DFT results

Q: What does r2SCAN, quasi-harmonic to first order give for Y3Ni4Ga4 (space group I-43m)?
A: The average linear CTE at 300 K (r2SCAN) is 11.25 10⁻⁶/K, the r2SCAN average linear TEC in the range 300–1000 K is 11.8 10⁻⁶/K, the average Grüneisen parameter at 300 K (r2SCAN) is 1.61 and the α$_V$ B$_T$ (300 K, r²SCAN) is 3.64 MPa/K.

Q: What does r2SCAN, quasi-harmonic to first order give for MoTiB$_2$ (space group Amm2)?
A: The average linear CTE at 300 K (r2SCAN) is 5.1 10⁻⁶/K, the r2SCAN average linear TEC in the range 300–1000 K is 6.6 10⁻⁶/K, the average Grüneisen parameter at 300 K (r2SCAN) is 1.46 and the α$_V$ B$_T$ (300 K, r²SCAN) is 4.14 MPa/K.

Task: estimate the r2SCAN, quasi-harmonic to first order result for ZrY$_2$N$_3$ (space group P$\bar{3}$m1).
Answer: average linear CTE at 300 K (r2SCAN) 7.5 10⁻⁶/K, r2SCAN average linear TEC in the range 300–1000 K 8.6 10⁻⁶/K, average Grüneisen parameter at 300 K (r2SCAN) 1.77 and α$_V$ B$_T$ (300 K, r²SCAN) 4.37 MPa/K

Task: estimate the r2SCAN, quasi-harmonic to first order result for NiTiSb (space group F$\bar{4}$3m).
Answer: average linear CTE at 300 K (r2SCAN) 10.7 10⁻⁶/K, r2SCAN average linear TEC in the range 300–1000 K 11.1 10⁻⁶/K, average Grüneisen parameter at 300 K (r2SCAN) 1.76 and α$_V$ B$_T$ (300 K, r²SCAN) 4.06 MPa/K

Q: What does r2SCAN, quasi-harmonic to first order give for CoUC$_2$ (space group P4/nmm)?
A: The average linear CTE at 300 K (r2SCAN) is 9.8 10⁻⁶/K, the r2SCAN average linear TEC in the range 300–1000 K is 11.4 10⁻⁶/K, the average Grüneisen parameter at 300 K (r2SCAN) is 2.03 and the α$_V$ B$_T$ (300 K, r²SCAN) is 6.02 MPa/K.

Q: What does r2SCAN, quasi-harmonic to first order give for Au$_3$Ac$_3$As$_4$ (space group I$\bar{4}$3d)?
A: The average linear CTE at 300 K (r2SCAN) is 16.9 10⁻⁶/K, the r2SCAN average linear TEC in the range 300–1000 K is 17.1 10⁻⁶/K, the average Grüneisen parameter at 300 K (r2SCAN) is 2.46 and the α$_V$ B$_T$ (300 K, r²SCAN) is 3.88 MPa/K.

Task: estimate the r2SCAN, quasi-harmonic to first order result for manganese thiochromite (MnCr$_2$S$_4$) (space group C2/m).
Answer: average linear CTE at 300 K (r2SCAN) 10.7 10⁻⁶/K, r2SCAN average linear TEC in the range 300–1000 K 11.6 10⁻⁶/K, average Grüneisen parameter at 300 K (r2SCAN) 1.05 and α$_V$ B$_T$ (300 K, r²SCAN) 2.21 MPa/K

Q: What does r2SCAN, quasi-harmonic to first order give for Zn$_{16}$AgY$_2$ (space group R3m)?
A: The average linear CTE at 300 K (r2SCAN) is 18.5 10⁻⁶/K, the average Grüneisen parameter at 300 K (r2SCAN) is 2.02 and the α$_V$ B$_T$ (300 K, r²SCAN) is 5.16 MPa/K.

Task: estimate the r2SCAN, quasi-harmonic to first order result for Al$_2$MnPu (space group Cmcm).
Answer: average linear CTE at 300 K (r2SCAN) 18.53 10⁻⁶/K, average Grüneisen parameter at 300 K (r2SCAN) 1.59 and α$_V$ B$_T$ (300 K, r²SCAN) 3.41 MPa/K